DFT results

With r2SCAN, we obtain for tetragonal CrFeGe (P4/nmm, #129) a volume of 14 Å³ per atom. Calculations on orthorhombic LaRh$_5$P$_2$ (Immm, #71) with r2SCAN yield an absorption of a small sphere in water (400 to 700 nm) of 14 μm²/μm³ and an absorption of a small sphere in water (700 to 1350 nm) of 4.1 μm²/μm³. With r2SCAN+U, we obtain for RbCoSbF6 (#143) a sizes of spin moments (with spin-orbit coupling, Co) of 2.61 μB and a net spin moment (with spin-orbit coupling) of 3.00 μB per formula unit. Calculations on EuMg2H6 (P4/mmm) with r2SCAN yield a volume of 12 Å³ per atom. Calculations on Eu substituting for Ca (Eu$_\text{Ca}$) in diopside-type CaMgGe$_2$O$_6$ with r2SCAN with HSE06 band edges yield an emission width at 300 K (hole capture at charge 0) of 0.54 eV. With r2SCAN+U, we obtain for Co2ZrGe4O12 (P4/nbm) a magnetic moment of 0.0 μB per atom. Calculations on tetragonal PtCu$_9$Au$_2$ (P4/mmm, #123) with r2SCAN yield an interband ε2 (0.5 eV) of 113, an interband ε2 (0.75 eV) of 90, an interband ε2 (1 eV) of 29, an interband ε2 (1.25 eV) of 18, an interband ε2 (1.5 eV) of 15 and an interband ε2 (2 eV) of 12. Calculations on rhombohedral Tl$_2$HoInI$_6$ (R3, #146) with r2SCAN+rVV10 yield a volume of 44 Å³ per atom.